{"compound": "orthorhombic Ga₂Rh₂Sr", "space_group": "Fddd, no. 70", "method": "r²SCAN", "conventional cell volume (Z = 8) [Å³]": 814.4}
{"compound": "rhombohedral BiO₆SbSr₂", "space_group": "R3, no. 146", "method": "r²SCAN", "conventional cell volume (hexagonal axes) [Å³]": 468.6, "number of atoms in the cell": 30, "volume per atom [Å³]": 15.62}
{"compound": "orthorhombic AgAl₂Ni", "space_group": "Imm2, no. 44", "method": "r²SCAN", "conventional cell volume [Å³]": 113.8, "number of atoms in the cell": 8, "volume per atom [Å³]": 14.22}
{"compound": "triclinic Cr₂O₅·H₂O", "space_group": "P1, no. 1", "method": "r²SCAN", "conventional cell volume (Z = 1) [Å³]": 110.8}
{"compound": "monoclinic Ga₂S₂Te₂Zn", "space_group": "C2, no. 5", "method": "r2SCAN+D3(BJ)-ATM", "conventional cell volume (Z = 2) [Å³]": 357.3, "volume per atom [Å³]": 25.52}
{"compound": "Hf2MoSi6", "space_group": "C222", "method": "rSCAN", "conventional cell volume [Å³]": 272.1, "number of atoms in the cell": 18, "volume per atom [Å³]": 15.12}
{"compound": "monoclinic CdNa₂O₆Os", "space_group": "P2₁/c, no. 14", "method": "r²SCAN", "conventional cell volume [Å³]": 243.4, "number of formula units Z": 2}
{"compound": "tetragonal Ni₂Sb₂Sm", "space_group": "P4/nmm, no. 129", "method": "r²SCAN", "conventional cell volume (10 atoms) [Å³]": 195.1, "volume per atom [Å³]": 19.51}